Calculated properties

formula	space group	method	result
PdIr2Si2	P-3m1	DFT-LDA	unit-cell volume 70.38 Å³; number of formula units Z 1; volume per atom 14.08 Å³
AuSbTe2	R3m	GGA-PBE	unit cell volume (hexagonal axes) 334.7 Å³; number of formula units Z 3; volume per atom 27.89 Å³